{"formula": "Pb3HfSn2O9", "sg": "P-3, trigonal", "xc": "r2SCAN+rVV10 with the gap of HSE06, with independent particles", "k_film(193 nm)": 1.19, "film n at 193 nm": 2.24}
{"formula": "Mn2Ni8Ga4AlSi", "sg": "R-3m, rhombohedral", "xc": "r2SCAN, with independent particles", "k_film(193 nm)": 2.18, "film n at 193 nm": 2.14, "thickness for OD 3 at 193 nm [nm]": 48}
{"formula": "PrPdGa", "sg": "Pnma", "xc": "r2SCAN, with independent particles", "k_film(193 nm)": 1.62, "film n at 193 nm": 1.23, "thickness for OD 3 at 193 nm [nm]": 69}
{"formula": "Sc4Cd3Zn", "sg": "P4/mmm, tetragonal", "xc": "r2SCAN, with independent particles", "k_film(193 nm)": 2.35, "film n at 193 nm": 0.80}
{"formula": "MgCuSn", "sg": "F-43m, cubic", "xc": "r2SCAN, with independent particles", "k_film(193 nm)": 1.84, "film n at 193 nm": 0.72}
{"formula": "Sb3Te2S", "sg": "P-3m1", "xc": "r2SCAN+rVV10, with independent particles", "k_film(193 nm)": 1.44, "film n at 193 nm": 0.94}
{"formula": "Cd2Te3I2Br2", "sg": "P21/m, monoclinic", "xc": "r2SCAN+D4 with the gap of HSE06, with independent particles", "k_film(193 nm)": 1.16, "film n at 193 nm": 2.04}
{"formula": "A15 Nb3Sn", "sg": "Pm-3n", "xc": "r2SCAN, with independent particles", "k_film(193 nm)": 2.40, "film n at 193 nm": 1.82}
{"formula": "SrIr2Si2", "sg": "I4/mmm, tetragonal", "xc": "r2SCAN, with independent particles", "k_film(193 nm)": 1.65, "film n at 193 nm": 1.97, "thickness for OD 3 at 193 nm [nm]": 64}
{"formula": "T′-Sm2CuO4", "sg": "I4/mmm", "xc": "r2SCAN with the gap of HSE06, with independent particles", "k_film(193 nm)": 0.35, "film n at 193 nm": 2.27, "thickness for OD 3 at 193 nm [nm]": 293}
{"formula": "LiPrTe", "sg": "P4/nmm, tetragonal", "xc": "r2SCAN, with independent particles", "k_film(193 nm)": 2.09, "film n at 193 nm": 1.67, "thickness for OD 3 at 193 nm [nm]": 52}